CuYSrSe3 in Cmcm, orthorhombic
functional: r2SCAN
hole mass (along a): 0.60 m_e
hole mass (along c): 0.92 m_e
hole mass (along b): 1.9 m_e